Formula, Space group, Functional, Magnetic moment [μB/formula unit]
rhombohedral Ti3MoC4, No. 166, r2SCAN, 0.00